DFT results

| Crystal | Symmetry | Case | Functional | Remark | Result |
|---|---|---|---|---|---|
| Sr₄GeTe₂ | Pnma, orthorhombic | - | HSE06 hybrid DFT | - | calculated electronic band gap 0.25 eV |
| Ta₄GeC₂ | Cmcm, orthorhombic | - | r2SCAN meta-GGA | - | calculated energy gap including spin-orbit interaction 0.00 eV |
| fluorite-type PtGa₂ (111) | Fm-3m, cubic | - | r2SCAN meta-GGA | - | surface energy σ 0.96 J/m2 |
| Zn2PdV2O8 | P-1 | - | r2SCAN meta-GGA | - | ρ 4.78 g cm⁻³; energy above the lowest-energy combination of other phases 22 meV/atom; E_coh 4.96 eV per atom |
| Ca₃Be₂TiSi₂As₆O₂₀ | P-3c1, trigonal | - | r2SCAN meta-GGA | - | calcium electric field gradient (V_zz) 1.52 ×10²¹ V/m²; η of the EFG at Ca 0.39; size of the Ca NMR quadrupolar coupling C_Q 1.50 MHz; highest nuclear quadrupole resonance frequency of calcium 0.317 MHz; beryllium electric field gradient (V_zz) -0.093 ×10²¹ V/m²; η of the EFG at Be 0.00 |
| BaIn₂As₂ | P2/m, monoclinic | - | r2SCAN with spin–orbit coupling | The undoped crystal's own electrons and holes change the coefficient by 10 μV/K or more up to 10¹⁸ per cm³ at 600 K and up to 10¹⁹ at 900 K, and the second set's often at heavier doping and lower temperature too. Those values hang on the gap, and on giving electrons and holes the same relaxation time. r2SCAN usually makes a gap too narrow. HSE06 gives these bands a gap of 0.67 eV | Seebeck coefficient along the maximum-conductivity direction at zero doping and T = 300 K -138 μV K⁻¹; Seebeck coefficient along the maximum-conductivity direction at zero doping and T = 600 K -99 μV K⁻¹; Seebeck coefficient along the maximum-conductivity direction at zero doping and T = 900 K -55 μV K⁻¹; 300 K undoped thermopower along the axis of second-highest σ -640 μV K⁻¹; 600 K undoped thermopower along the axis of second-highest σ -337 μV K⁻¹; 900 K undoped thermopower along the axis of second-highest σ -242 μV K⁻¹ |
| VPd6Al | P4/mmm | - | GGA-PBEsol | the magnetic order is undecided | maximum magnetic moment on an individual atom 0.49 Bohr magnetons; J_s 0.00 T; Fermi-level spin polarization magnitude 0.00 %; energy of the lowest non-ferromagnetic order relative to the ferromagnetic state -2 meV per magnetic atom |
| K₂PuTiTe₄ | P2/m, monoclinic | - | r2SCAN+rVV10 | - | hole effective mass along the a axis 0.17 m0; b-axis hole effective mass 0.38 m0; hole effective mass perpendicular to the ab plane 2.8 m0 |
| MgIrNbO₆ | P4₂nm, tetragonal | 193Ir Mössbauer spectrum | r2SCAN meta-GGA | - | isomer shift at Ir nuclei with respect to a metallic Ir absorber -0.17 mm/s |
| W₅Be₄B₄ | I4/mmm, tetragonal | - | r2SCAN meta-GGA | - | V/N 10.0 A^3/atom |
| Ti₃MoCuNi | I4/mmm, tetragonal | - | r2SCAN+rVV10 | - | ΔH_f -0.18 eV per atom |
| Sr3NiIr2O9 | P-3m1 | - | HSE06 hybrid DFT | - | calculated energy gap for one spin direction 2.84 eV |